Simulation summary

compound	symmetry	method	result
CoTiP	P-62m, no. 189	r2SCAN	D_calc 6.30 g/cm³; ΔE vs. competing phases 72 meV per atom; atomisation energy per atom 5.32 eV per atom; DOS at the Fermi level 0.40 per eV per atom
AlZrO2N	P3m1	rev-vdW-DF2	D_calc 4.48 g/cm³; ΔE vs. competing phases 262 meV per atom
Rh4LaB4	P4_2/n, no. 86	PBE	D_calc 8.47 g/cm³; ΔE vs. competing phases 18 meV per atom; atomisation energy per atom 6.39 eV per atom; DOS at the Fermi level 0.31 per eV per atom
CaCo3P4O14	P2_1/c, no. 14	r²SCAN+U	D_calc 3.78 g/cm³; ΔE vs. competing phases -3 meV per atom
tetragonal Na3SbS4	P-421c	r²SCAN+rVV10	D_calc 2.92 g/cm³; ΔE vs. competing phases -20 meV per atom; atomisation energy per atom 3.26 eV per atom
AuNi4Hf	F-43m, no. 216	r2SCAN	D_calc 13.17 g/cm³; ΔE vs. competing phases -88 meV per atom; atomisation energy per atom 5.16 eV per atom; DOS at the Fermi level 0.62 per eV per atom
Si2BrF7	P1	rev-vdW-DF2	D_calc 2.37 g/cm³; ΔE vs. competing phases 14 meV per atom
AlGaRh	C222_1, no. 20	r2SCAN	D_calc 7.06 g/cm³; ΔE vs. competing phases 125 meV per atom; atomisation energy per atom 4.61 eV per atom; DOS at the Fermi level 0.25 per eV per atom
CuSrIO6	R3, no. 146	r2SCAN	D_calc 4.69 g/cm³; ΔE vs. competing phases 78 meV per atom; atomisation energy per atom 3.77 eV per atom
SrTlI3	Pnma, no. 62	r²SCAN+rVV10	D_calc 5.59 g/cm³; ΔE vs. competing phases 8 meV per atom; atomisation energy per atom 3.19 eV per atom
BiSiS3	Pc, no. 7	r²SCAN+rVV10	D_calc 4.77 g/cm³; atomisation energy per atom 3.88 eV per atom
V2LiNaO4	Cm, no. 8	r²SCAN+U	D_calc 4.01 g/cm³; ΔE vs. competing phases 42 meV per atom; DOS at the Fermi level 0.20 per eV per atom